First-principles data

formula; space group; theory; result
MnCoRuSn; Pmmm; MACE-MPA-0 (machine-learned potential); "unit cell volume 58.03 Å³; number of formula units Z 1"
strontium titanium oxide (SrTiO3); P4mm; MACE-MPA-0 (machine-learned potential); "conventional cell volume (5 atoms) 61.73 Å³; volume per atom 12.35 Å³"
hcp Mg; P63/mmc; PBEsol; "unit-cell volume 45.01 Å³; number of atoms in the cell 2"
La2Zn2AlIn; Cm; PBEsol; "volume of the unit cell (12 atoms) 279.7 Å³; volume per atom 23.31 Å³"
La2AgBi; P4/mmm; r2SCAN+rVV10; unit cell volume (Z = 1) 119.2 Å³
Mg3Sc3Cu2; P-62m; optB88-vdW; "unit cell volume 160.2 Å³; number of formula units Z 1; volume per atom 20.02 Å³"
Cs2LiLuCl6; Fm-3m; r2SCAN+rVV10; "unit cell volume 1094 Å³; number of atoms in the cell 40; volume per atom 27.36 Å³"
YRh; P63/mmc; HSE06; "cell volume V (Z = 2) 87.66 Å³; volume per atom 21.91 Å³"
ScGa3O6; Pna2_1; r²SCAN; "cell volume V 430.4 Å³; number of atoms in the cell 40"
vacancy-ordered double perovskite cesium hexaiodotellurate; -; PBEsol; "cell volume 1564 Å³; number of atoms in the cell 36; volume per atom 43.46 Å³"
Sc6RuP2; P-62m; r²SCAN; unit cell volume (Z = 1) 173.1 Å³
Ca3HfTiO7; I4mm; r²SCAN; volume of the unit cell (24 atoms) 311.8 Å³
indium(III) fluoride (InF3); Pm-3m; AM05; "volume of the conventional unit cell 73.13 Å³; number of formula units Z 1; volume per atom 18.28 Å³"
Na3Ba3AsSb2; P-62m; HSE06; "unit cell volume 304.8 Å³; number of formula units Z 1; volume per atom 33.86 Å³"
MoSb; P-6m2; PBEsol; "conventional cell volume 38.54 Å³; number of atoms in the cell 2"
LaOAt; P4/nmm; PET-MAD-S 1.6+D3(BJ) (machine-learned potential); cell volume (Z = 2) 162.6 Å³